First-principles data

* monoclinic VSr2N3 (C2/c), vanadium self-interstitial: r²SCAN with HSE06 band edges transition level (+5/+4) above E_v 1.07 eV, transition level (+5/+4) below E_c 1.47 eV, transition level (+4/+3) above E_v 1.45 eV, transition level (+4/+3) below E_c 1.08 eV, triple donor level (+3/+2) above E_v 1.80 eV, triple donor level (+3/+2) below E_c 0.74 eV
* triclinic TaZnO3F (P-1), Ta_Zn defect: HSE06 triple donor level (+3/+2) above E_v 4.24 eV, triple donor level (+3/+2) below E_c 1.74 eV, double donor level (+2/+1) above E_v 4.32 eV, double donor level (+2/+1) below E_c 1.65 eV, donor level (+1/0) above E_v 4.53 eV, donor level (+1/0) below E_c 1.44 eV
* wurtsalt ZrZnN2 (P3m1), Zr_i defect: r²SCAN with HSE06 band edges (remark: further charges may be stable) donor level (+1/0) above E_v 2.34 eV, donor level (+1/0) below E_c 0.87 eV, acceptor level (0/-1) above E_v 2.49 eV, acceptor level (0/-1) below E_c 0.72 eV
* a-HfO2, B_Hf defect, avg. over sites: HSE06 (remark: this method failed its lab check; a learned potential made the glass; the carrier often lies away from the defect) acceptor level (0/-1) above E_v 1.12 eV, acceptor level (0/-1) below E_c 4.50 eV